formula; space group; method; remark; direction-averaged hole mass mh (harmonic mean) [m_0]
Na7LiS4; No. 215; DFT-LDA; doubtful; 0.914